First-principles data

junction between BaZr₀.₇₅Hf₀.₂₅O₃ and Sr₀.₅Pb₀.₅HfO₃ (substrate: BaZr₀.₇₅Hf₀.₂₅O₃(001))
functional: a dielectric-dependent hybrid + SOC
hole barrier from BaZr₀.₇₅Hf₀.₂₅O₃ into Sr₀.₅Pb₀.₅HfO₃: -0.860 eV
theoretical band gap E_g of BaZr₀.₇₅Hf₀.₂₅O₃: 5.263 eV
theoretical band gap E_g of Sr₀.₅Pb₀.₅HfO₃: 4.476 eV

junction between β-(Al₀.₆₂₅Ga₀.₃₇₅)₂O₃ and β-Al₁.₅In₀.₂₅Ga₀.₂₅O₃ (substrate: β-Al₁.₅In₀.₂₅Ga₀.₂₅O₃(2̄01))
functional: a dielectric-dependent hybrid + SOC
remark: this method failed a lab check: barrier for holes
hole barrier from β-(Al0.625Ga0.375)2O3 into β-Al1.5In0.25Ga0.25O3: -0.156 eV

junction between LaScO₃ and LaYO₃ (substrate: PbZrO₃(001))
functional: a dielectric-dependent hybrid + SOC
hole barrier from LaScO₃ into LaYO₃: 0.139 eV
theoretical band gap E_g of LaScO₃: 6.04 eV
theoretical band gap E_g of LaYO₃: 6.86 eV

junction between MgS and AlGaAs (Al content 62.5%) (substrate: Ge(110))
functional: HSE06 + SOC
hole barrier from MgS into Al₀.₆₂₅Ga₀.₃₇₅As: -2.459 eV
theoretical band gap E_g of MgS: 4.534 eV
theoretical band gap E_g of Al₀.₆₂₅Ga₀.₃₇₅As: 1.950 eV

In0.625Al0.3125Ga0.0625P/In0.3125Al0.6875As0.3125P0.6875 on GaAs(001)
functional: HSE06 + SOC
hole barrier from In₀.₆₂₅Al₀.₃₁₂₅Ga₀.₀₆₂₅P into In₀.₃₁₂₅Al₀.₆₈₇₅As₀.₃₁₂₅P₀.₆₈₇₅: 0.070 eV
theoretical band gap E_g of In₀.₆₂₅Al₀.₃₁₂₅Ga₀.₀₆₂₅P: 2.174 eV
theoretical band gap E_g of In₀.₃₁₂₅Al₀.₆₈₇₅As₀.₃₁₂₅P₀.₆₈₇₅: 2.042 eV

junction between AlAsSb (Sb content 18.75%) and AlGaAs (Al content 68.75%) (substrate: AlAs₀.₈₁₂₅Sb₀.₁₈₇₅(001))
functional: HSE06 + SOC
hole barrier from AlAs₀.₈₁₂₅Sb₀.₁₈₇₅ into Al₀.₆₈₇₅Ga₀.₃₁₂₅As: 0.051 eV
theoretical band gap E_g of AlAs₀.₈₁₂₅Sb₀.₁₈₇₅: 1.649 eV
theoretical band gap E_g of Al₀.₆₈₇₅Ga₀.₃₁₂₅As: 1.807 eV

junction between ZnMgS (Zn content 18.75%) and InAlP (In content 50%) (substrate: Ge(110))
functional: HSE06 + SOC
hole barrier from Zn₀.₁₈₇₅Mg₀.₈₁₂₅S into In₀.₅Al₀.₅P: -1.70 eV
theoretical band gap E_g of Zn₀.₁₈₇₅Mg₀.₈₁₂₅S: 4.11 eV
theoretical band gap E_g of In₀.₅Al₀.₅P: 2.17 eV

junction between SrZrO₃ and Sr₀.₅Pb₀.₅ZrO₃ (substrate: Sr₀.₅Pb₀.₅ZrO₃(001))
functional: a dielectric-dependent hybrid + SOC
hole barrier from SrZrO₃ into Sr₀.₅Pb₀.₅ZrO₃: -1.231 eV
theoretical band gap E_g of SrZrO₃: 5.921 eV
theoretical band gap E_g of Sr₀.₅Pb₀.₅ZrO₃: 4.310 eV

junction between InSb and Hg₀.₃₇₅Mg₀.₆₂₅S₀.₀₆₂₅Te₀.₉₃₇₅ (substrate: InSb(110))
functional: HSE06 + SOC
hole barrier from InSb into Hg₀.₃₇₅Mg₀.₆₂₅S₀.₀₆₂₅Te₀.₉₃₇₅: 0.904 eV
theoretical band gap E_g of InSb: 0.077 eV
theoretical band gap E_g of Hg₀.₃₇₅Mg₀.₆₂₅S₀.₀₆₂₅Te₀.₉₃₇₅: 1.328 eV

junction between β-(Al0.375Ga0.625)2O3 and β-(Al0.75In0.25)2O3 (substrate: β-(Al0.75In0.25)2O3(010))
functional: a dielectric-dependent hybrid + SOC
remark: this method failed a lab check: barrier for holes
hole barrier from β-(Al0.375Ga0.625)2O3 into β-(Al0.75In0.25)2O3: 0.294 eV

junction between AlGaN (Al content 62.5%) and AlN (substrate: GaN(0001))
functional: HSE06 + SOC
remark: this method failed a lab check: barrier for holes
hole barrier from Al₀.₆₂₅Ga₀.₃₇₅N into AlN: 0.152 eV

junction between InAlN (In content 12.5%) and AlGaN (Al content 37.5%) (substrate: AlN(0001))
functional: HSE06 + SOC
remark: this method failed a lab check: barrier for holes
hole barrier from In₀.₁₂₅Al₀.₈₇₅N into Al₀.₃₇₅Ga₀.₆₂₅N: -0.182 eV